First-principles data

r2SCAN predicts that B4Ir3Ru3Th2 (Imm2, No. 44) has a volume of the unit cell (Z = 2) of 327.4 Å³.